Crystal	Symmetry	Functional	Result
SmAgTe₂	R3̄m, no. 166	DFT-PBEsol	volume of the conventional unit cell (hexagonal axes, Z = 3) 340.7 Å³
Y₂Sc₂CAs₂	I4/mmm, no. 139	DFT-PBEsol	volume of the conventional unit cell (14 atoms) 274.2 Å³; volume per atom 19.58 Å³